First-principles data

Crystal  Space group  Theory  Result
CrCu₇  Fm3̄m, #225  r2SCAN+SOC  Cr orbital moment for magnetization along the a axis -0.015 μB
Cl₃RbV  P6₃/mmc, #194  r2SCAN+SOC  orbital moment μL of V for spins parallel to the c axis -0.023 μB; V orbital moment for magnetization along the a axis -0.021 μB
LaO₆Rh₂  P3̄1m, #162  r2SCAN+SOC  orbital moment μL of Rh for spins parallel to the c axis 0.049 μB; orbital magnetic moment of rhodium with spins along [1 1̄ 0] 0.064 μB
CoIrNb  P6₃/mmc, #194  r2SCAN+SOC  orbital moment μL of Co for spins parallel to the c axis 0.004 μB; Co orbital moment for magnetization along the a axis 0.043 μB
Fe₄Si₄Y₃  I4̄3m, #217  r2SCAN+SOC  Y orbital moment for magnetization along the a axis -0.002 μB; Fe orbital moment for magnetization along the a axis 0.064 μB
LiTi2Cl6  C2/m  r2SCAN+SOC  orbital magnetic moment of titanium with spins along the b axis -0.017 μB; orbital contribution to the Ti magnetic moment with spins oriented along [−0.32 0 1] -0.022 μB
YMgCo2Ni2  Imm2  r2SCAN+SOC  Co orbital moment for magnetization along the a axis 0.084 μB; Ni orbital moment for magnetization along the a axis 0.037 μB; orbital moment μL of Co for spins parallel to the c axis 0.069 μB; orbital moment μL of Ni for spins parallel to the c axis 0.022 μB
CoNi5Pt6  Cmmm  r2SCAN+SOC  orbital magnetic moment of cobalt with spins along the b axis 0.070 μB
FeHfMnTi  F4̄3m, #216  r2SCAN+SOC  Hf orbital moment for magnetization along the a axis -0.023 μB; Ti orbital moment for magnetization along the a axis -0.035 μB; Mn orbital moment for magnetization along the a axis -0.018 μB; Fe orbital moment for magnetization along the a axis 0.045 μB
CoHf₂Zr  Cmcm, #63  r2SCAN+SOC  Co orbital moment for magnetization along the a axis 0.034 μB; orbital moment μL of Co for spins parallel to the c axis 0.041 μB
CrFe₂MnN  P4/mmm, #123  r2SCAN+SOC  orbital moment μL of Cr for spins parallel to the c axis -0.017 μB; orbital moment μL of N for spins parallel to the c axis 0.003 μB; Cr orbital moment for magnetization along the a axis -0.014 μB
Co₄CuHf₅  P4/mmm, #123  r2SCAN+SOC  orbital moment μL of Cu for spins parallel to the c axis 0.006 μB; Cu orbital moment for magnetization along the a axis 0.009 μB